Calculated properties

formula, symmetry, case, method, result
SrEu(OH)2Br2, Cm, -, HSE, computed band gap 2.5 eV
Ag-Zn-Ga compound AgZn3Ga, Cmcm, -, r²SCAN, states at the Fermi level per eV per atom of its element (Ag 4d) 0.039; states at the Fermi level per eV per atom of its element (Zn 3d) 0.006; states at the Fermi level per eV per atom of its element (Ga 4s) 0.057; states at the Fermi level per eV per atom of its element (Ga 4p) 0.33
BaBS3, P1, -, r²SCAN+rVV10 shifted to the HSE06 gap, computed onset above band gap 0.10 eV; onset of direct absorption at 10 per μm 3.42 eV; direct absorption at 589 nm 0.00 per μm; efficiency of an ideal solar cell 0.5 μm thick by direct absorption 9.8 %
rhombohedral chromium(III) selenide, -, "(0001)-plane biaxial strain: -3%, cell clamped out of plane", GGA-PBEsol, net magnetic moment 1.2 μB per atom